DFT results

| crystal | symmetry | functional | remark | result |
|---|---|---|---|---|
| triclinic Ba3Pd4P4 | P1 | r2SCAN meta-GGA | - | cell volume 290.5 Å³; number of atoms in the cell 11 |
| hexagonal ReB2 | P63/mmc | rSCAN | - | cell volume V (6 atoms) 54.31 Å³ |
| γ-CuI | F-43m | GGA-PBE | - | volume of the conventional unit cell 224.7 Å³; number of formula units Z 4; volume per atom 28.09 Å³ |
| Sr3LaTaAl3O12 | Amm2 | GGA-PBEsol | - | unit cell volume (40 atoms) 456.6 Å³; volume per atom 11.41 Å³ |
| orthorhombic Sr2Au2AsPO8 | Amm2 | r2SCAN+D3(BJ) | - | volume of the unit cell 408.0 Å³; number of atoms in the cell 28 |
| tetragonal La2Co2O3S2 | I4/mmm | r2SCAN meta-GGA | not the ground state | volume of the unit cell 285.2 Å³; number of formula units Z 2 |
| orthorhombic TlAgAlF5 | Imm2 | rev-vdW-DF2 | doubtful | conventional cell volume 293.0 Å³; number of atoms in the cell 16 |
| rhombohedral Cs4Ni3ZnF12 | R-3m | PBE+U | - | volume of the unit cell (hexagonal axes, Z = 3) 991.8 Å³; volume per atom 16.53 Å³ |
| rhombohedral Sc2LuAlO6 | R3 | RPBE | - | unit cell volume (hexagonal axes, 30 atoms) 349.8 Å³ |
| orthorhombic RbAlTiO4 | Imm2 | r2SCAN meta-GGA | - | unit-cell volume (28 atoms) 489.7 Å³ |
| Sm2Au2CdH2 | P4/mbm | r2SCAN meta-GGA | - | unit cell volume (14 atoms) 254.7 Å³; volume per atom 18.19 Å³ |
| Sc4AuAg2Cd | R-3m | GGA-PBEsol | - | volume of the unit cell (hexagonal axes, Z = 3) 471.6 Å³ |
| NaGe2BO6 | C2/c | r2SCAN meta-GGA | - | volume of the unit cell 483.6 Å³; number of atoms in the cell 40; volume per atom 12.09 Å³ |
| foordite (SnNb2O6) | - | mBEEF | - | unit cell volume (36 atoms) 474.6 Å³; volume per atom 13.18 Å³ |
| orthorhombic LaAuO3 | Ama2 | r2SCAN meta-GGA | - | volume of the unit cell 302.7 Å³; number of atoms in the cell 20 |
| tetragonal TeSe3 | P4/mmm | r2SCAN meta-GGA | - | unit-cell volume 99.45 Å³; number of formula units Z 1 |